First-principles data

Crystal & Space group & Method & Result \\
\hline
SrUO4 & Pbcm & r²SCAN+rVV10 & volume of the unit cell (Z = 4) 353.8 Å³ \\
orthorhombic Mg2SnGeN4 & Pmn21 & r2SCAN & unit cell volume 204.0 Å³; number of formula units Z 2 \\
cubic antiperovskite potassium auride oxide & - & PET-MAD-S 1.6 (machine-learned potential) & volume of the conventional unit cell (5 atoms) 142.3 Å³; volume per atom 28.47 Å³ \\
FePS & P21/c & r2SCAN & unit-cell volume 156.1 Å³; number of atoms in the cell 12 \\